When CeTbSe2S (Cmcm, orthorhombic) is calculated with r2SCAN+rVV10, the unit-cell volume is 517.8 Å³ and the number of formula units Z is 4. When Ba4Ni (Pm-3m, cubic) is calculated with HSE06, the unit-cell volume (Z = 1) is 259.8 Å³. When ScAlBi2O6 (Cm, monoclinic) is calculated with PBEsol, the unit cell volume (20 atoms) is 261.5 Å³. We ran vdW-DF3-opt2 on Cd3Hg3S4Se2 (P3m1, trigonal) and found that its cell volume V (12 atoms) is 321.3 Å³. We ran PBEsol on Ta2Se5 (C2/m, monoclinic) and found that its unit-cell volume is 467.5 Å³ and its number of formula units Z is 2. We ran rev-vdW-DF2 on CB4Cl6O (R3m) and found that its unit-cell volume (hexagonal axes, 36 atoms) is 754.8 Å³ and its volume per atom is 20.97 Å³. When MgSn2B2O8 (P-1, triclinic) is calculated with r2SCAN+rVV10, the volume of the unit cell is 275.6 Å³ and the number of formula units Z is 2. When Sr2ZrSnO6 (Fm-3m, cubic) is calculated with rigid-ion Morse (force field), the unit-cell volume is 556.5 Å³ and the number of atoms in the cell is 40. We ran r2SCAN on MgZn5S4Te2 (P3m1, trigonal) and found that its unit cell volume is 276.4 Å³ and its number of atoms in the cell is 12. When NiSbF (Pmmn, orthorhombic) is calculated with r2SCAN, the cell volume is 88.14 Å³, the number of atoms in the cell is 6 and the volume per atom is 14.69 Å³. We ran LDA on Bi3AsSeTe5 (Cm) and found that its volume of the unit cell is 598.8 Å³ and its number of atoms in the cell is 20. When In4C2Ge (R3m) is calculated with rev-vdW-DF2, the conventional cell volume (hexagonal axes) is 437.2 Å³ and the number of atoms in the cell is 21.